Computed values

At the r²SCAN shifted to the HSE06 gap level, Hg2Zn2O2(SeO4)2·H2O in Pbcm, No. 57 shows a refractive index at 589 nm (along a) of 1.94, a refractive index at 589 nm (along b) of 1.93 and a refractive index at 589 nm (along c) of 1.86.
According to r²SCAN shifted to the HSE06 gap, CsGeB3O7 in Pna2_1, No. 33 has a refractive index at 589 nm (along a) of 1.58, a refractive index at 589 nm (along b) of 1.60 and a refractive index at 589 nm (along c) of 1.60.
According to r²SCAN+rVV10 shifted to the HSE06 gap, orthorhombic HCl has a refractive index at 589 nm (along a) of 1.51, a refractive index at 589 nm (along b) of 1.64 and a refractive index at 589 nm (along c) of 1.66.
According to r²SCAN shifted to the HSE06 gap+SOC, Bi4Cu4S9 in Pnma, No. 62 has a refractive index at 589 nm (along a) of 4.27, a refractive index at 589 nm (along b) of 4.19 and a refractive index at 589 nm (along c) of 4.50.
According to r²SCAN shifted to the HSE06 gap, Ba6ZnRu2O12 in C2/m, No. 12 has a refractive index at 589 nm (perpendicular to the ab plane) of 2.33, a refractive index at 589 nm (along b) of 2.46 and a refractive index at 589 nm (along a) of 2.47.
At the r²SCAN shifted to the HSE06 gap level, BiVO4 in Pnna, No. 52 shows a refractive index at 589 nm (along a) of 2.44, a refractive index at 589 nm (along b) of 2.62 and a refractive index at 589 nm (along c) of 2.64. Experiment gives BiVO4 (phase not stated) a refractive index of 2.45 (single crystal, at 670 nm, mean refractive index).
At the r²SCAN shifted to the HSE06 gap level, RaSr(O2)2 in C2/m shows a refractive index at 589 nm (along b) of 1.73, a refractive index at 589 nm (at 32° from c) of 1.77 and a refractive index at 589 nm (at 29° from a) of 1.88.
At the r²SCAN+rVV10 shifted to the HSE06 gap level, Tl3DyBi2S6 in C2/m, No. 12 shows a refractive index at 589 nm (along b) of 3.77, a refractive index at 589 nm (at 51° from c) of 3.78 and a refractive index at 589 nm (at 33° from a) of 3.81.
At the r²SCAN+rVV10 shifted to the HSE06 gap level, C4H12N12Na2O6 in C2/m, No. 12 shows a refractive index at 589 nm (at 28° from a) of 1.47, a refractive index at 589 nm (at 24° from c) of 1.76 and a refractive index at 589 nm (along b) of 2.00.
At the r²SCAN+rVV10 shifted to the HSE06 gap level, KGdHgS3 in Cmcm, No. 63 shows a refractive index at 589 nm (along a) of 2.46, a refractive index at 589 nm (along b) of 2.35 and a refractive index at 589 nm (along c) of 2.57.
At the r²SCAN+rVV10 shifted to the HSE06 gap level, C38H30N2O2 in P-1, No. 2 shows a refractive index at 589 nm (at 29° from c) of 1.78, a refractive index at 589 nm (at 46° from b) of 1.87 and a refractive index at 589 nm (at 35° from a) of 2.17.
At the r²SCAN+rVV10 shifted to the HSE06 gap level, Rb5PdPoO2 in P4/mmm, No. 123 shows a refractive index at 589 nm (across c) of 1.93 and a refractive index at 589 nm (along c) of 2.10.
At the r²SCAN shifted to the HSE06 gap level, AcPdTeO6 in P-31c, No. 163 shows a refractive index at 589 nm (across c) of 2.39 and a refractive index at 589 nm (along c) of 2.06.
At the r²SCAN+rVV10 shifted to the HSE06 gap level, KBiS2 in R-3m, No. 166 shows a refractive index at 589 nm (across c) of 3.14 and a refractive index at 589 nm (along c) of 2.78.
According to r²SCAN shifted to the HSE06 gap+SOC, SrAgIrF6 in P-31c has a refractive index at 589 nm (across c) of 1.73 and a refractive index at 589 nm (along c) of 1.70.
According to r²SCAN shifted to the HSE06 gap, Li2Sc2TiS6 in C2/m, No. 12 has a refractive index at 589 nm (perpendicular to the ab plane) of 2.78, a refractive index at 589 nm (along a) of 3.33 and a refractive index at 589 nm (along b) of 3.39.